Calculated properties

monoclinic K₂Cu₃P₄O₁₂F₄ in P2₁/c, temp. 300 K
functional: r²SCAN
percentage ratio of third-order to harmonic forces under classical thermal sampling: 15

monoclinic ordered BaI₁.₅Br₀.₅ in C2/m, temp. 300 K
functional: r2SCAN+rVV10
percentage ratio of third-order to harmonic forces under classical thermal sampling: 27
percentage share of four-phonon interactions in the scattering of heat-conducting phonons: 11
percentage contribution of tunneling to thermal conductivity: 12

Cr3Si-type Nb₃Pt, temp. 600 K
functional: r²SCAN
percentage ratio of third-order to harmonic forces under classical thermal sampling: 17
percentage share of four-phonon interactions in the scattering of heat-conducting phonons: 9
percentage contribution of tunneling to thermal conductivity: 6

monoclinic LaBi₃S₆ in P2₁/m, temp. 300 K
functional: r2SCAN+rVV10
percentage ratio of third-order to harmonic forces under classical thermal sampling: 20
percentage share of four-phonon interactions in the scattering of heat-conducting phonons: 9
percentage contribution of tunneling to thermal conductivity: 17

rocksalt MgO, temp. 600 K
functional: r²SCAN
percentage ratio of third-order to harmonic forces under classical thermal sampling: 17
percentage share of four-phonon interactions in the scattering of heat-conducting phonons: 20
percentage contribution of tunneling to thermal conductivity: 1

scheelite-type AgReO₄, temp. 300 K
functional: r²SCAN
percentage ratio of third-order to harmonic forces under classical thermal sampling: 15
percentage share of four-phonon interactions in the scattering of heat-conducting phonons: 23
percentage contribution of tunneling to thermal conductivity: 31

orthorhombic GdFeO₃, temp. 600 K
functional: r2SCAN+U
percentage ratio of third-order to harmonic forces under classical thermal sampling: 20
percentage share of four-phonon interactions in the scattering of heat-conducting phonons: 13
percentage contribution of tunneling to thermal conductivity: 22

tetragonal Zr₂Si in I4/mcm, temp. 600 K
functional: r²SCAN
percentage ratio of third-order to harmonic forces under classical thermal sampling: 16
percentage share of four-phonon interactions in the scattering of heat-conducting phonons: 7
percentage contribution of tunneling to thermal conductivity: 1

Zn2TeO5 in C2/c, at 600 K
functional: r²SCAN
percentage ratio of third-order to harmonic forces under classical thermal sampling: 20
percentage share of four-phonon interactions in the scattering of heat-conducting phonons: 25
percentage contribution of tunneling to thermal conductivity: 35

tetragonal Hf₂RuPdSb₂ in I4̄2d, temp. 600 K
functional: r²SCAN
percentage ratio of third-order to harmonic forces under classical thermal sampling: 18
percentage share of four-phonon interactions in the scattering of heat-conducting phonons: 5
percentage contribution of tunneling to thermal conductivity: 6

La3BiS6 in R-3, at 300 K
functional: r2SCAN+rVV10
percentage ratio of third-order to harmonic forces under classical thermal sampling: 19
percentage share of four-phonon interactions in the scattering of heat-conducting phonons: 5
percentage contribution of tunneling to thermal conductivity: 9

tetragonal YC₂, temp. 300 K
functional: r²SCAN
percentage ratio of third-order to harmonic forces under classical thermal sampling: 18

orthorhombic Sr₂GeSe₂S₂ in Ama2, temp. 600 K
functional: r2SCAN+rVV10
percentage ratio of third-order to harmonic forces under classical thermal sampling: 26
percentage share of four-phonon interactions in the scattering of heat-conducting phonons: 15
percentage contribution of tunneling to thermal conductivity: 27

orthorhombic Ba₂LuInSe₅ in Cmc2₁, temp. 300 K
functional: r2SCAN+rVV10
percentage ratio of third-order to harmonic forces under classical thermal sampling: 21
percentage share of four-phonon interactions in the scattering of heat-conducting phonons: 7
percentage contribution of tunneling to thermal conductivity: 7

BaLa2Cr2O7 in I4/mmm, at 600 K
functional: r2SCAN+U
percentage ratio of third-order to harmonic forces under classical thermal sampling: 18
percentage share of four-phonon interactions in the scattering of heat-conducting phonons: 16
percentage contribution of tunneling to thermal conductivity: 15

wolframite-type GaTaO₄, temp. 600 K
functional: r²SCAN
percentage ratio of third-order to harmonic forces under classical thermal sampling: 18
percentage share of four-phonon interactions in the scattering of heat-conducting phonons: 7
percentage contribution of tunneling to thermal conductivity: 16